Compound  Space group  Theory  Result
RhPd2PtGe2  Pmc21  r2SCAN  electrons per atom (filled shells, Ge 4s) 1.4; band centre from the Fermi level (filled shells, Ge 4s) -9.81 eV; electrons per atom (filled shells, Ge 4p) 2.7; band centre from the Fermi level (filled shells, Ge 4p) -4.62 eV
MgPd6As  P4/mmm  r2SCAN  electrons per atom (filled shells, Pd 4d) 9.3; band centre from the Fermi level (filled shells, Pd 4d) -2.67 eV; electrons per atom (filled shells, As 4s) 1.8; band centre from the Fermi level (filled shells, As 4s) -11.11 eV; electrons per atom (filled shells, As 4p) 3.2; band centre from the Fermi level (filled shells, As 4p) -4.93 eV
Sc3CSb  Pm-3m  r2SCAN  electrons per atom (filled shells, Sc 3d) 1.9; band centre from the Fermi level (filled shells, Sc 3d) -2.61 eV; electrons per atom (filled shells, C 2p) 3.5; band centre from the Fermi level (filled shells, C 2p) -3.14 eV; electrons per atom (filled shells, Sb 5s) 1.5; band centre from the Fermi level (filled shells, Sb 5s) -10.58 eV
YMg4  I4/m  r2SCAN  electrons per atom (filled shells, Y 4d) 3.0; band centre from the Fermi level (filled shells, Y 4d) -1.34 eV
CsAuSiH6  P1  r2SCAN  electrons per atom (filled shells, Cs 5p) 6.0; band centre from the valence band top (filled shells, Cs 5p) -7.17 eV; electrons per atom (filled shells, Au 5d) 9.7; band centre from the valence band top (filled shells, Au 5d) -1.14 eV; electrons per atom (filled shells, Si 3p) 2.4; band centre from the valence band top (filled shells, Si 3p) -3.16 eV
Y2RhGe3  Pmm2  r2SCAN  electrons per atom (filled shells, Y 4d) 2.0; band centre from the Fermi level (filled shells, Y 4d) -2.56 eV; electrons per atom (filled shells, Rh 4d) 8.5; band centre from the Fermi level (filled shells, Rh 4d) -2.51 eV; electrons per atom (filled shells, Ge 4s) 1.3; band centre from the Fermi level (filled shells, Ge 4s) -9.09 eV
K2FeP2O7  P-421m  r2SCAN+U  electrons per atom (filled shells, K 3p) 6.0; band centre from the valence band top (filled shells, K 3p) -12.53 eV; electrons per atom (filled shells, Fe 3d) 6.2; band centre from the valence band top (filled shells, Fe 3d) -3.29 eV; electrons per atom (filled shells, P 3p) 1.1; band centre from the valence band top (filled shells, P 3p) -6.56 eV
KCmSiS4  P21  r2SCAN+rVV10  electrons per atom (filled shells, S 3p) 4.7; band centre from the valence band top (filled shells, S 3p) -1.90 eV
Ba2ZnSn7  P-4m2  r2SCAN  electrons per atom (filled shells, Ba 5p) 6.0; band centre from the Fermi level (filled shells, Ba 5p) -14.61 eV; electrons per atom (filled shells, Zn 3d) 10; band centre from the Fermi level (filled shells, Zn 3d) -7.46 eV; electrons per atom (filled shells, Sn 5s) 1.5; band centre from the Fermi level (filled shells, Sn 5s) -7.43 eV
Na2Ag2PuSe4  C2/m  r2SCAN  electrons per atom (filled shells, Ag 4d) 9.8; band centre from the valence band top (filled shells, Ag 4d) -3.89 eV; electrons per atom (filled shells, Pu 6d) 2.4; electrons per atom (filled shells, Pu 5f) 5.2; band centre from the valence band top (filled shells, Pu 5f) -1.44 eV; electrons per atom (filled shells, Se 4p) 4.7
AgInSn  Cm  r2SCAN  electrons per atom (filled shells, Ag 4d) 9.7; band centre from the Fermi level (filled shells, Ag 4d) -5.45 eV; electrons per atom (filled shells, In 5s) 1.4; band centre from the Fermi level (filled shells, In 5s) -5.04 eV; electrons per atom (filled shells, In 5p) 1.9; band centre from the Fermi level (filled shells, In 5p) -3.63 eV
Sr3SeS2  P-3m1  r2SCAN+rVV10  electrons per atom (filled shells, Se 4p) 5.5; band centre from the valence band top (filled shells, Se 4p) -1.01 eV; electrons per atom (filled shells, S 3p) 5.5; band centre from the valence band top (filled shells, S 3p) -1.33 eV